Simulation summary

Within r²SCAN+rVV10, the (001) surface of BaSb2 in P21/m (ending in Sb over Ba) is found to have a work function Φ of 3.13 eV.